Simulation summary

formula  space group  case  method  result
diamond (carbon)  -  interstitial N  r2SCAN with HSE06 band edges  N_unpaired (q = +1) 0.00; N_unpaired (q = 0) 1; N_unpaired (q = -1) 0.00
AuSbSe  #15  -  r2SCAN+rVV10  formation energy relative to the convex hull 1 meV atom⁻¹; cohesive energy 3.27 eV/atom; density 8.97 g/cm³; formation energy per atom including spin-orbit coupling -0.167 eV/atom